Compound	Space group	Theory	Result
B2N3Th3	Cmmm	r²SCAN+rVV10	volume 14.4 Å³ per atom
NiPt8	I4/mmm	DFT-r2SCAN	formation energy -0.05 eV per atom